At the r²SCAN level, Sc4Ni2In5 (P2/m) shows an energy above hull (E_hull) of 10 meV atom⁻¹, a cohesive energy (E_coh) of 3.94 eV atom⁻¹, an electronic DOS g(EF) of 0.55 per eV per atom, a bare electronic specific heat coefficient γ of 14.2 mJ/(mol K²) and a crystal density of 6.48 g cm⁻³.

At the r²SCAN level, intermetallic Y5AuGa4 (No. 123) shows an energy above hull (E_hull) of 104 meV atom⁻¹, a cohesive energy (E_coh) of 4.24 eV atom⁻¹, an electronic DOS g(EF) of 0.44 per eV per atom, a bare electronic specific heat coefficient γ of 10.4 mJ/(mol K²), a crystal density of 6.70 g cm⁻³ and a heat of formation with spin-orbit effects included of -0.705 eV atom⁻¹.

According to r²SCAN, intermetallic Hf5MnZn4 (No. 123) has an energy above hull (E_hull) of 19 meV atom⁻¹, a cohesive energy (E_coh) of 4.31 eV atom⁻¹, an electronic DOS g(EF) of 0.32 per eV per atom, a bare electronic specific heat coefficient γ of 7.4 mJ/(mol K²), a crystal density of 11.63 g cm⁻³ and a heat of formation with spin-orbit effects included of -0.216 eV atom⁻¹.

According to r²SCAN, intermetallic Y3Ni2Sn4 (No. 12) has an energy above hull (E_hull) of 89 meV atom⁻¹, a cohesive energy (E_coh) of 4.46 eV atom⁻¹, an electronic DOS g(EF) of 0.45 per eV per atom, a bare electronic specific heat coefficient γ of 9.63 mJ/(mol K²), a crystal density of 6.78 g cm⁻³ and a heat of formation with spin-orbit effects included of -0.605 eV atom⁻¹.